First-principles data

Al₂CoSe₄ [I4̄, no. 82] by r2SCAN+rVV10 -> density 4.32 g/cm3, decomposition energy (negative if stable) -3 meV per atom, cohesive energy of the solid 4.13 eV atom⁻¹